Crystal & Symmetry & Case & Functional & Remark & Result \\
\hline
Cd4HgSe5 & R3m & - & DFT-LDA & - & energy of formation -0.46 eV/atom \\
Cu2HfTe3 & C2/m & interstitial H & DD-RSH-CAM & - & transition level above valence band (0/-1) 0.02 eV; transition level below conduction band (0/-1) 0.57 eV \\
monoclinic C$_{6}$H$_{21}$BN$_{3}$P & Cc, #9 & - & r2SCAN+rVV10 shifted to the HSE06 gap & - & refractive index at long wavelengths 1.60; electronic permittivity 2.55; refractive index at 589 nm 1.61; birefringence at long wavelengths 0.013; birefringence at 589 nm 0.013; Abbe number 57 \\
tetragonal Ta$_{5}$Fe & P4/mmm, #123 & +2.4% biaxial strain in the (100) plane & DFT (PBEsol) & - & volume 16.7 Å³/atom \\
hexagonal ScZr$_{2}$Al$_{6}$ & P6/mmm, #191 & - & r2SCAN meta-GGA & - & absorption of a small sphere in water (400 to 700 nm) 11 μm²/μm³; absorption of a small sphere in water (700 to 1350 nm) 5.3 μm²/μm³ \\
trigonal AgZnFeF₆ & #163 & - & r2SCAN+U & - & mean on site force constant (Ag) 52 N/m; mean on site force constant (Zn) 176 N/m; mean on site force constant (Fe) 330 N/m; mean on site force constant (F) 110 N/m \\
kermesite (Sb2OS2) & P-1 & - & r2SCAN+rVV10 & - & energy of formation -0.70 eV/atom \\
B11 TiAg & P4/nmm & +1.6% uniaxial strain along [110] & HSE06 hybrid DFT & - & density of states within about 0.2 eV of the Fermi level 0.305 states/eV per atom; mean Fermi velocity 4.287 10⁵ m/s; energy relative to the unstrained cell 0.506 meV/atom; uniaxial stress, positive in tension 0.960 GPa \\
cubic RbEuIrH$_{6}$ & F$\bar{4}$3m, #216 & - & r2SCAN meta-GGA & - & net moment 0.78 μB/atom \\
monoclinic Ba$_{2}$GaBiP(001) surface & P2$_{1}$/m, #11 & terminated by Ba over Bi & r2SCAN+rVV10 & - & work function 1.94 eV \\
triclinic C$_{10}$H$_{8}$F$_{2}$O$_{2}$ & P$\bar{1}$, #2 & - & r2SCAN+rVV10 & - & elastic constant (C11) 25.3 GPa; elastic constant (C12) 7.3 GPa; elastic constant (C13) 11.6 GPa; elastic constant (C22) 20.1 GPa; elastic constant (C23) 13.9 GPa; elastic constant (C33) 26.9 GPa \\
rhombohedral CsRhSe$_{2}$ & R$\bar{3}$m, #166 & - & DFT (PBEsol) & - & volume 24.6 Å³/atom \\
tetragonal CsPbBrCl$_{2}$ & P4/mbm, #127 & - & r2SCAN+rVV10 & - & electrons per atom (filled shells, Cs 5p) 6.0; band centre from the valence band top (filled shells, Cs 5p) -7.74 eV; electrons per atom (filled shells, Pb 6s) 2.0; band centre from the valence band top (filled shells, Pb 6s) -6.83 eV; electrons per atom (filled shells, Pb 6p) 1.3; electrons per atom (filled shells, Br 4p) 5.5 \\
costibite (cobalt sulfoantimonide) & - & - & HSE06 + SOC & - & undoped Seebeck coefficient with scattering by density of states (300 K) 539 μV/K; undoped Seebeck coefficient with scattering by density of states (600 K) 359 μV/K; undoped Seebeck coefficient with scattering by density of states (900 K) 291 μV/K \\
orthorhombic Sc$_{2}$NbN$_{3}$ & Pnma, #62 & - & r2SCAN meta-GGA & - & states at the Fermi level per eV per atom of its element (Sc 3d) 0.19; states at the Fermi level per eV per atom of its element (Nb 4d) 0.86; states at the Fermi level per eV per atom of its element (N 2p) 0.12 \\
Mg2FeO3 & Cm & - & r2SCAN+U & - & mean Bader charge (Mg) 1.75 e; mean Bader charge (Fe) 1.40 e; mean Bader charge (O) -1.63 e \\
CsZnAs & P-6m2 & (11-20) surface, 6.3 Å film & HSE06 hybrid DFT & - & surface ionization energy 3.80 eV \\
CaMn8S16 & P-3m1 & at 300 K & r2SCAN+rVV10 & metallic, and in good metals electrons carry most of the heat; the lattice part leaves out scattering by electrons, so may be too high & lattice thermal conductivity within one 100 nm grain (a) 6.9 W/(m K); lattice thermal conductivity within one 100 nm grain (b) 6.9 W/(m K); lattice thermal conductivity within one 100 nm grain (c) 1.0 W/(m K) \\
monoclinic CoPtGe & P2$_{1}$/m, #11 & - & r2SCAN meta-GGA & - & mean Bader charge (Co) 0.24 e; mean Bader charge (Pt) -0.64 e; mean Bader charge (Ge) 0.40 e \\
orthorhombic Y$_{6}$AlSi$_{2}$ & Immm, #71 & - & r2SCAN meta-GGA & - & shear modulus 39.6 GPa; Young's modulus 98.0 GPa; Poisson ratio 0.24; density 4.36 g/cm³; hydrostatic bulk modulus 62.0 GPa \\
rhombohedral Mo$_{3}$S$_{3}$I & R$\bar{3}$, #148 & - & r2SCAN meta-GGA & - & site moments (Mo) 0.13 μB; site moments (S) 0.04 μB \\
Sr21In8Pb7 & Fm-3m & - & r2SCAN meta-GGA & - & states at the Fermi level 0.67 per eV per atom \\
rhombohedral La$_{2}$PbI$_{2}$ & R$\bar{3}$m, #166 & -1% biaxial strain in the (001) plane & PET-OMat-S+D3(BJ) (machine-learned potential) & - & volume 39.0 Å³/atom \\
orthorhombic Ca$_{2}$LaInS$_{4}$ & Cmmm, #65 & - & r2SCAN meta-GGA & - & density 3.671 g/cm³; mean distance to the nearest neighbour 2.914 Å \\